Computed values

[MACE-MPA-0 (machine-learned potential)] orthorhombic Li₂SiO₃ (Cmc2₁): unit-cell volume (24 atoms) = 245.8 Å³, volume per atom = 10.24 Å³
[PBE] orthorhombic Ti₂N₂O (Cmc2₁): unit-cell volume (20 atoms) = 333.9 Å³, volume per atom = 16.69 Å³
[PBEsol] triclinic TlC₄O₂F₂ (P1̄): unit-cell volume (18 atoms) = 246.0 Å³
[r2SCAN] AgAuSe (Cmme): unit-cell volume (12 atoms) = 274.2 Å³
[r2SCAN] tetragonal TcMn₃Sb₂ (P4̄m2): unit-cell volume = 108.5 Å³, number of formula units Z = 1
[r²SCAN+D3(BJ)] trigonal Ti₄GeSe₁₀ (P3̄m1): unit-cell volume (15 atoms) = 330.6 Å³
[r²SCAN+rVV10] tetragonal TlPb₂Br₅ (I4/mcm): unit-cell volume (Z = 4) = 981.8 Å³
[bond-order (force field)] Cd6Se5Te (R3): unit-cell volume (hexagonal axes, Z = 3) = 1026 Å³
[PET-OMat-S (machine-learned potential)] tetragonal MgVPI (P4/mmm): unit-cell volume (Z = 1) = 85.97 Å³, volume per atom = 21.49 Å³
[PET-OMat-S (machine-learned potential)] BaAgInP2 (C2/m): unit-cell volume = 542.8 Å³, number of atoms in the cell = 20
[HSE06] orthorhombic ZrTaN₂ (Pmma): unit-cell volume (Z = 2) = 88.85 Å³
[PET-OMat-S (machine-learned potential)] monoclinic Hf₄Ta₄GaSi₃ (P2): unit-cell volume (12 atoms) = 210.7 Å³
[MACE-MPA-0 (machine-learned potential)] orthorhombic W₃Ni₂Al₄ (C222): unit-cell volume (Z = 2) = 253.5 Å³
[PBEsol] Cu2NiSb (Fm-3m): unit-cell volume = 219.5 Å³, number of formula units Z = 4
[r²SCAN+rVV10] monoclinic InSb₂Se₃ (C2/m): unit-cell volume (Z = 4) = 710.6 Å³
[PET-OMat-S (machine-learned potential)] inverse perovskite Sc₃InN: unit-cell volume (5 atoms) = 89.47 Å³
[r2SCAN] LaPa3N4 (Cmmm): unit-cell volume = 252.2 Å³, number of formula units Z = 2
[LDA] rhombohedral Si₅C₄Ge (R3m): unit-cell volume (hexagonal axes) = 357.0 Å³, number of atoms in the cell = 30
[PBEsol] NbSi7C8 (Cm): unit-cell volume = 346.1 Å³, number of atoms in the cell = 32
[PBE] fcc Ti: unit-cell volume = 69.60 Å³, number of atoms in the cell = 4
[r²SCAN+rVV10] trigonal TiTa₂ (P3̄m1): unit-cell volume = 52.77 Å³, number of atoms in the cell = 3
[r2SCAN] tetragonal La₂Ru₂GeSi (P4mm): unit-cell volume = 131.3 Å³, number of formula units Z = 1, volume per atom = 21.89 Å³
[r²SCAN+rVV10] orthorhombic BaYAgSe₃ (Cmcm): unit-cell volume (24 atoms) = 640.3 Å³, volume per atom = 26.68 Å³
[PET-OMat-S (machine-learned potential)] tetragonal In₅AlAs₆ (P4̄m2): unit-cell volume (Z = 1) = 342.2 Å³, volume per atom = 28.52 Å³